When tetragonal Fe1 Rh1 Sc1 Zr1 in P4mm, #99 is calculated with DFT-r2SCAN, the electron occupation of the 4d subshell per rhodium atom is 8.4 and the E_F-referenced center of mass of the occupied Rh 4d partial DOS is -2.98 eV.

We ran DFT-r2SCAN on cubic Al1 Fe2 Ge1 in Fm3̄m, #225 and found that its electron occupation of the 4p subshell per germanium atom is 2.9 and its E_F-referenced center of mass of the occupied Ge 4p partial DOS is -4.79 eV.

When monoclinic Au1 Cu1 Se3 Te1 in P2₁/m, #11 is calculated with DFT-r2SCAN, the electron occupation of the 5p subshell per tellurium atom is 4.4, the E_F-referenced center of mass of the occupied Te 5p partial DOS is -2.85 eV, the electron occupation of the 4p subshell per selenium atom is 4.3 and the E_F-referenced center of mass of the occupied Se 4p partial DOS is -3.81 eV.

We ran DFT-r2SCAN on RbNaZn3O4 in Cm and found that its electron occupation of the 4p subshell per rubidium atom is 6.0, its occupied Rb 4p band centre relative to the VBM is -10.13 eV, its electron occupation of the 3d subshell per zinc atom is 9.9, its occupied Zn 3d band centre relative to the VBM is -4.90 eV, its electron occupation of the 2p subshell per oxygen atom is 5.4 and its occupied O 2p band centre relative to the VBM is -2.32 eV.

We ran DFT-r2SCAN on orthorhombic Ge1 Pd1 Pt14 in Cmmm, #65 and found that its electron occupation of the 4d subshell per palladium atom is 9.2, its E_F-referenced center of mass of the occupied Pd 4d partial DOS is -3.03 eV, its electron occupation of the 5d subshell per platinum atom is 8.9, its E_F-referenced center of mass of the occupied Pt 5d partial DOS is -3.35 eV, its electron occupation of the 4s subshell per germanium atom is 1.5 and its E_F-referenced center of mass of the occupied Ge 4s partial DOS is -9.09 eV.

When trigonal Ag3 C6 K1 Mn1 N6 in P312, #149 is calculated with DFT-r2SCAN, the electron occupation of the 2p subshell per carbon atom is 2.5, the occupied C 2p band centre relative to the VBM is -4.19 eV, the electron occupation of the 2p subshell per nitrogen atom is 3.7 and the occupied N 2p band centre relative to the VBM is -4.31 eV.

We ran r²SCAN+U on hexagonal Er1 Mn1 O3 in P6₃cm, #185 and found that its electron occupation of the 5d subshell per erbium atom is 1.2, its occupied Er 5d band centre relative to the VBM is -3.36 eV, its electron occupation of the 3d subshell per manganese atom is 4.9, its occupied Mn 3d band centre relative to the VBM is -3.17 eV, its electron occupation of the 2p subshell per oxygen atom is 5.0 and its occupied O 2p band centre relative to the VBM is -2.77 eV.

When tetragonal Pt4 Zn1 in I4/m, #87 is calculated with DFT-r2SCAN, the electron occupation of the 5d subshell per platinum atom is 9.1, the E_F-referenced center of mass of the occupied Pt 5d partial DOS is -3.41 eV, the electron occupation of the 3d subshell per zinc atom is 10 and the E_F-referenced center of mass of the occupied Zn 3d partial DOS is -7.36 eV.

When orthorhombic Mg1 N1 Ti3 in Cmcm, #63 is calculated with DFT-r2SCAN, the electron occupation of the 3d subshell per titanium atom is 2.9, the E_F-referenced center of mass of the occupied Ti 3d partial DOS is -1.53 eV, the electron occupation of the 2p subshell per nitrogen atom is 4.2 and the E_F-referenced center of mass of the occupied N 2p partial DOS is -5.36 eV.

We ran DFT-r2SCAN on tetragonal CeCm₄O₁₀ in I4/mmm, #139 and found that its Cm 5f orbital occupancy per atom is 6.8, its occupied Cm 5f band center relative to the Fermi level is -1.95 eV, its electron occupation of the 2p subshell per oxygen atom is 4.7 and its E_F-referenced center of mass of the occupied O 2p partial DOS is -2.66 eV.

We ran DFT-r2SCAN on orthorhombic La1 Ni3 Pt2 in Cmmm, #65 and found that its electron occupation of the 5d subshell per lanthanum atom is 2.2, its E_F-referenced center of mass of the occupied La 5d partial DOS is -3.19 eV, its electron occupation of the 4f subshell per lanthanum atom is 0.2, its E_F-referenced center of mass of the occupied La 4f partial DOS is -2.08 eV, its electron occupation of the 3d subshell per nickel atom is 8.8 and its E_F-referenced center of mass of the occupied Ni 3d partial DOS is -1.78 eV.

When monoclinic C₁₀H₁₃Cl₃N₄Ni in Cc, #9 is calculated with r²SCAN+rVV10, the electron occupation of the 1s subshell per hydrogen atom is 0.6, the occupied H 1s band centre relative to the VBM is -6.78 eV, the electron occupation of the 3p subshell per chlorine atom is 5.6 and the occupied Cl 3p band centre relative to the VBM is -2.28 eV.

We ran DFT-r2SCAN on cubic La7 Sn1 in Fm3̄m, #225 and found that its electron occupation of the 5d subshell per lanthanum atom is 2.3, its E_F-referenced center of mass of the occupied La 5d partial DOS is -0.98 eV, its electron occupation of the 4f subshell per lanthanum atom is 0.1, its E_F-referenced center of mass of the occupied La 4f partial DOS is -0.60 eV, its electron occupation of the 5s subshell per tin atom is 1.4 and its E_F-referenced center of mass of the occupied Sn 5s partial DOS is -6.84 eV.

We ran DFT-r2SCAN on tetragonal As2 Pd7 Y1 in I4/mmm, #139 and found that its electron occupation of the 4d subshell per yttrium atom is 1.9, its E_F-referenced center of mass of the occupied Y 4d partial DOS is -3.08 eV, its electron occupation of the 4d subshell per palladium atom is 9.2, its E_F-referenced center of mass of the occupied Pd 4d partial DOS is -3.27 eV, its electron occupation of the 4s subshell per arsenic atom is 1.6 and its E_F-referenced center of mass of the occupied As 4s partial DOS is -12.26 eV.

We ran DFT-r2SCAN on tetragonal Eu1 F8 Li2 Y1 in I4̄, #82 and found that its electron occupation of the 5d subshell per europium atom is 0.9, its occupied Eu 5d band centre relative to the VBM is -3.40 eV, its electron occupation of the 4f subshell per europium atom is 6.1, its occupied Eu 4f band centre relative to the VBM is -0.48 eV, its electron occupation of the 4d subshell per yttrium atom is 0.9 and its occupied Y 4d band centre relative to the VBM is -3.38 eV.

We ran DFT-r2SCAN on monoclinic Au3 Ba6 Br2 in C2/m, #12 and found that its electron occupation of the 5p subshell per barium atom is 6.0, its E_F-referenced center of mass of the occupied Ba 5p partial DOS is -14.66 eV, its electron occupation of the 5d subshell per gold atom is 9.8, its E_F-referenced center of mass of the occupied Au 5d partial DOS is -4.85 eV, its electron occupation of the 4p subshell per bromine atom is 5.8 and its E_F-referenced center of mass of the occupied Br 4p partial DOS is -5.58 eV.

We ran DFT-r2SCAN on tetragonal Ba2 Cu1 Pt3 Si4 in P4̄m2, #115 and found that its electron occupation of the 5p subshell per barium atom is 6.0, its E_F-referenced center of mass of the occupied Ba 5p partial DOS is -12.86 eV, its electron occupation of the 5d subshell per platinum atom is 9.0, its E_F-referenced center of mass of the occupied Pt 5d partial DOS is -3.84 eV, its electron occupation of the 3d subshell per copper atom is 9.7 and its E_F-referenced center of mass of the occupied Cu 3d partial DOS is -3.26 eV.

When monoclinic La1 Ni9 Si3 in C2/m, #12 is calculated with DFT-r2SCAN, the electron occupation of the 3p subshell per silicon atom is 3.1 and the E_F-referenced center of mass of the occupied Si 3p partial DOS is -4.87 eV.

We ran r²SCAN+rVV10 on rhombohedral Ag1 Br6 Ca2 Na1 in R3, #146 and found that its electron occupation of the 4d subshell per silver atom is 9.9, its occupied Ag 4d band centre relative to the VBM is -1.69 eV, its electron occupation of the 4p subshell per bromine atom is 5.7 and its occupied Br 4p band centre relative to the VBM is -1.95 eV.

We ran DFT-r2SCAN on hexagonal Fe1 Ni2 Y1 in P6₃/mmc, #194 and found that its electron occupation of the 4d subshell per yttrium atom is 2.2, its E_F-referenced center of mass of the occupied Y 4d partial DOS is -2.33 eV, its electron occupation of the 3d subshell per iron atom is 6.6, its E_F-referenced center of mass of the occupied Fe 3d partial DOS is -3.16 eV, its electron occupation of the 3d subshell per nickel atom is 8.8 and its E_F-referenced center of mass of the occupied Ni 3d partial DOS is -2.15 eV.

When tetragonal ordered TiFeCoGa₀.₅Al₀.₅ in P4̄m2, #115 is calculated with DFT-r2SCAN, the electron occupation of the 3d subshell per titanium atom is 2.9, the occupied Ti 3d band centre relative to the VBM is -2.47 eV, the electron occupation of the 3d subshell per iron atom is 7.1, the occupied Fe 3d band centre relative to the VBM is -1.66 eV, the electron occupation of the 3d subshell per cobalt atom is 7.9 and the occupied Co 3d band centre relative to the VBM is -2.16 eV.

When monoclinic Ca3 Mg1 N2 in C2/m, #12 is calculated with r²SCAN+rVV10, the electron occupation of the 2p subshell per nitrogen atom is 4.9 and the E_F-referenced center of mass of the occupied N 2p partial DOS is -2.38 eV.

When rhombohedral Ni1 O6 S2 in R3, #146 is calculated with r²SCAN+U+rVV10, the electron occupation of the 3d subshell per nickel atom is 8.2, the occupied Ni 3d band centre relative to the VBM is -2.81 eV, the electron occupation of the 3p subshell per sulfur atom is 1.7, the occupied S 3p band centre relative to the VBM is -6.85 eV, the electron occupation of the 2p subshell per oxygen atom is 4.8 and the occupied O 2p band centre relative to the VBM is -3.24 eV.

We ran DFT-r2SCAN on monoclinic As4 Ni4 V3 in Pm, #6 and found that its electron occupation of the 4p subshell per arsenic atom is 3.9 and its E_F-referenced center of mass of the occupied As 4p partial DOS is -4.72 eV.